Task: estimate the r²SCAN+U result for V₂FeAg₃O₈ in No. 15.
Answer: unit cell volume 718.5 Å³ and number of atoms in the cell 56

Task: estimate the r²SCAN+rVV10 result for β-ferrous sulphate.
Answer: cell volume (24 atoms) 278.6 Å³

Q: What does MACE-MPA-0 (machine-learned potential) give for Si2CGe in C2/m?
A: The conventional cell volume is 256.6 Å³ and the number of atoms in the cell is 16.

Task: estimate the r²SCAN+rVV10 result for CdZnTeSe in R3m.
Answer: unit-cell volume (hexagonal axes, 12 atoms) 338.9 Å³

Q: What does HSE06 give for CuRuNbW in No. 10?
A: The volume of the unit cell is 58.49 Å³, the number of atoms in the cell is 4 and the volume per atom is 14.62 Å³.

Task: estimate the Stillinger-Weber (force field) result for Zn₄Hg₄S₇Se in No. 156.
Answer: unit cell volume 364.5 Å³ and number of formula units Z 1

Task: estimate the PBEsol result for Sn₅PbSe₆ in No. 12.
Answer: unit-cell volume 639.8 Å³ and number of formula units Z 2

Task: estimate the r²SCAN result for K4WTcSb2F24 in Pmmm.
Answer: cell volume (32 atoms) 537.0 Å³

Task: estimate the MACE-MPA-0 (machine-learned potential) result for GeSi₅C₆ in No. 156.
Answer: conventional cell volume 130.2 Å³, number of atoms in the cell 12 and volume per atom 10.85 Å³

Task: estimate the r²SCAN result for CdY2Ag in P4/mmm.
Answer: cell volume V (Z = 1) 99.80 Å³

Task: estimate the PBEsol result for Al₂InPd₈ in No. 12.
Answer: unit cell volume (Z = 2) 325.8 Å³

Q: What does rev-vdW-DF2 give for Sn₂Si₄C₅Ge in No. 156?
A: The conventional cell volume is 167.4 Å³, the number of formula units Z is 1 and the volume per atom is 13.95 Å³.

Q: What does HSE06 give for LiBaSb in P63/mmc?
A: The cell volume is 190.5 Å³ and the number of formula units Z is 2.

Q: What does r²SCAN give for Hf₄AlN₃ in No. 194?
A: The cell volume is 217.8 Å³ and the number of formula units Z is 2.

Q: What does PBEsol give for InCsTe₂ in No. 119?
A: The volume of the conventional unit cell is 311.6 Å³ and the number of atoms in the cell is 8.

Q: What does PBEsol give for TiZrFr₈Te₈ in No. 38?
A: The unit cell volume is 1813 Å³ and the number of formula units Z is 2.

Task: estimate the CHGNet 0.3.0 (machine-learned potential) result for AlGa₂P₃ in No. 8.
Answer: cell volume V (24 atoms) 500.1 Å³

Task: estimate the PBEsol result for Ba₄C₂N₄Br₂ICl in No. 1.
Answer: unit cell volume (14 atoms) 365.1 Å³

Q: What does vdW-DF2 give for Li2InAlSe3S in P1?
A: The unit cell volume is 205.8 Å³ and the number of formula units Z is 1.

Task: estimate the LDA result for Ca₆Ge₂SO in No. 225.
Answer: unit cell volume 915.4 Å³, number of formula units Z 4 and volume per atom 22.89 Å³

Task: estimate the r²SCAN+U result for MgMn₂P₂O₈F₂ in No. 2.
Answer: unit-cell volume (15 atoms) 175.1 Å³

Task: estimate the BLYP result for ZnPbS₂ in No. 115.
Answer: unit cell volume 117.8 Å³, number of atoms in the cell 4 and volume per atom 29.44 Å³

Q: What does r²SCAN give for sodium yttrium oxide (NaYO₂) in No. 15?
A: The conventional cell volume (32 atoms) is 433.9 Å³ and the volume per atom is 13.56 Å³.

Q: What does HSE06 give for SrAgPb in P-62m?
A: The unit cell volume (9 atoms) is 258.8 Å³ and the volume per atom is 28.75 Å³.